Calculations on GeN$_4$SiZr (space group I2$_1$2$_1$2$_1$) with PBEsol yield a unit cell volume (28 atoms) of 310.0 Å³ and a volume per atom of 11.07 Å³.